r²SCAN+rVV10 predicts that the 155Gd Mössbauer spectrum of Gd2AlSiI2 (P3m1) has an average Mössbauer isomer shift (IS) referenced to a source in a matrix of SmPd$_3$ of 0.62 mm/s.
r2SCAN meta-GGA predicts that the 155Gd Mössbauer parameters of Gd$_3$AlCrS$_7$ (P1) has an average Mössbauer isomer shift (IS) referenced to a source in a matrix of SmPd$_3$ of 0.59 mm/s.